Calculated properties

* MnZn4Po5 (space group I-4): r2SCAN+rVV10 average Bader charge of Mn 0.87 e, average Bader charge of Zn 0.48 e, average Bader charge of Po -0.56 e
* RbCaCoCl5 (space group C2/c): r2SCAN+U+rVV10 E above hull 41 meV/atom, mass density 2.57 g/cc
* SrSn2Cl6·5H2O (space group C2/c), Sb atom occupying a Sn lattice site: r2SCAN+rVV10 with HSE06 band edges (remark: further charges may be stable) (+/-) CTL above the VBM 2.59 eV, (+/-) CTL below the CBM 2.23 eV, (-/2-) CTL above the VBM 3.31 eV, (-/2-) CTL below the CBM 1.51 eV, (2-/3-) CTL above the VBM 3.44 eV, (2-/3-) CTL below the CBM 1.39 eV
* Pr2Pt2In (space group P4/mbm), (100) surface, 7.7 Å film: DFT (PBEsol) mean nearest-neighbour distance 2.862 Å, distance between the top and bottom atomic planes of the slab 6.350 Å, shortest interatomic distance 2.855 Å
* MnHfO4 (space group P2/c): r2SCAN+U hole effective mass at 7 degrees from the crystallographic c direction 1.7 m_e, hole eff. mass (b direction) 7.8 m_e, effective mass of holes at 7° to the bc-plane normal 11 m_e
* 3R-copper indium oxide: HSE06 + SOC intrinsic Seebeck coefficient at 900 K with DOS scattering -911 μV K⁻¹
* AgPuO(PO4) (space group C2/c): r2SCAN+U E above hull 40 meV/atom, mass density 6.38 g/cc
* Pb4SO7 (space group R3): DFT-LDA calculated bandgap energy 0.00 eV
* HfNb(PO4)3 (space group R3c): r2SCAN meta-GGA ordinary refractive index 1.768, index of refraction for c-polarized light 1.735
* C4H10O (space group P1): r2SCAN+rVV10 E_form -0.31 eV/atom
* rock-salt yttrium nitride, Si atom occupying a N lattice site: r2SCAN with HSE06 band edges (remark: further charges may be stable) (0/-) CTL above the VBM 1.09 eV, (0/-) CTL below the CBM 0.00 eV
* Ra2SrCaBr8 (space group C2/m), +3% strain applied along the [010] axis: DFT-LDA calculated bandgap energy 3.56 eV